DFT results

r2SCAN+rVV10 predicts that Nb3Te5 (C2/m) has a volume of the unit cell of 830.4 Å³ and a number of formula units Z of 4.

PET-MAD-S 1.6 (machine-learned potential) gives Ti5C2N3 (C2/m) a volume of the unit cell (20 atoms) of 196.4 Å³ and a volume per atom of 9.821 Å³.